Calculated properties

Compound & Symmetry & Functional & Remark & Mg$_{2}$Sn$_{2}$Se$_{3}$Te–Zn$_{2}$Sn$_{2}$Se$_{3}$Te mixing energy (Cm endmembers as reference) [meV atom⁻¹] \\
\hline
MgZnSn2Se3Te & Cm & DFT-PBEsol & doubtful: the cell and its end members may not have kept one structure & 9.209 \\